First-principles data

Crystal & Space group & Functional & Result \\
\hline
La6NiIn2 & P-62m & r2SCAN meta-GGA & La-5d N(EF) per eV per La atom 0.80; La-4f N(EF) per eV per La atom 0.088; Ni-3d N(EF) per eV per Ni atom 0.14; In-5s N(EF) per eV per In atom 0.037; In-5p N(EF) per eV per In atom 0.45 \\
ScNb2Pd9 & P4/mmm & r2SCAN meta-GGA & Sc-3d N(EF) per eV per Sc atom 0.20; Nb-4d N(EF) per eV per Nb atom 2.33; Pd-4d N(EF) per eV per Pd atom 0.22 \\
Ba2Pd6AlGe & C2/m & r2SCAN meta-GGA & Ba-5d N(EF) per eV per Ba atom 0.22; Pd-4d N(EF) per eV per Pd atom 0.19; Al-3p N(EF) per eV per Al atom 0.45; Ge-4s N(EF) per eV per Ge atom 0.030; Ge-4p N(EF) per eV per Ge atom 0.77 \\
Co8RuS8 & Fm-3m & r2SCAN meta-GGA & Co-3d N(EF) per eV per Co atom 0.53; Ru-4d N(EF) per eV per Ru atom 0.055; S-3p N(EF) per eV per S atom 0.10 \\
Ba2NiPt4Sb3 & P-4m2 & r2SCAN meta-GGA & Ba-5d N(EF) per eV per Ba atom 0.38; Ni-3d N(EF) per eV per Ni atom 0.76; Pt-5d N(EF) per eV per Pt atom 0.31; Sb-5s N(EF) per eV per Sb atom 0.032; Sb-5p N(EF) per eV per Sb atom 0.42 \\
Sc6Zn5In & Immm & r2SCAN meta-GGA & Sc-3d N(EF) per eV per Sc atom 1.22; Zn-3d N(EF) per eV per Zn atom 0.021; In-5s N(EF) per eV per In atom 0.010; In-5p N(EF) per eV per In atom 0.20 \\
Ta2NiIr & I4/mmm & r2SCAN meta-GGA & Ta-5d N(EF) per eV per Ta atom 0.78; Ni-3d N(EF) per eV per Ni atom 0.32; Ir-5d N(EF) per eV per Ir atom 0.36 \\
WAl5 & R-3c & r2SCAN meta-GGA & W-5d N(EF) per eV per W atom 0.45; Al-3p N(EF) per eV per Al atom 0.14 \\
Ca6Ir7Al16 & Fm-3m & r2SCAN meta-GGA & Ca-3d N(EF) per eV per Ca atom 0.31; Ir-5d N(EF) per eV per Ir atom 0.22; Al-3p N(EF) per eV per Al atom 0.21 \\
ScCuZn & Amm2 & r2SCAN meta-GGA & Sc-3d N(EF) per eV per Sc atom 1.06; Cu-3d N(EF) per eV per Cu atom 0.11; Zn-3d N(EF) per eV per Zn atom 0.014 \\
Bi2In2Se5 & P-3m1 & r2SCAN+rVV10 & Bi-6s N(EF) per eV per Bi atom 0.003; Bi-6p N(EF) per eV per Bi atom 0.11; In-5s N(EF) per eV per In atom 0.24; In-5p N(EF) per eV per In atom 0.048; Se-4p N(EF) per eV per Se atom 0.11 \\
BaNi4In6 & I-42m & r2SCAN meta-GGA & Ba-5d N(EF) per eV per Ba atom 0.43; Ni-3d N(EF) per eV per Ni atom 0.48; In-5s N(EF) per eV per In atom 0.029; In-5p N(EF) per eV per In atom 0.34 \\
ScGa2 & P6/mmm & r2SCAN meta-GGA & Sc-3d N(EF) per eV per Sc atom 0.67; Ga-4s N(EF) per eV per Ga atom 0.031; Ga-4p N(EF) per eV per Ga atom 0.17 \\
BaCu2Zn & Pmmn & r2SCAN meta-GGA & Ba-5d N(EF) per eV per Ba atom 1.05; Cu-3d N(EF) per eV per Cu atom 0.11; Zn-3d N(EF) per eV per Zn atom 0.010 \\
LaPt4In4 & P6_3/mmc & r2SCAN meta-GGA & La-5d N(EF) per eV per La atom 0.41; La-4f N(EF) per eV per La atom 0.052; Pt-5d N(EF) per eV per Pt atom 0.20; In-5s N(EF) per eV per In atom 0.061; In-5p N(EF) per eV per In atom 0.35 \\
Ca3AuIn2 & P4/mmm & r2SCAN meta-GGA & Ca-3d N(EF) per eV per Ca atom 0.45; Au-5d N(EF) per eV per Au atom 0.052; In-5s N(EF) per eV per In atom 0.048; In-5p N(EF) per eV per In atom 0.58 \\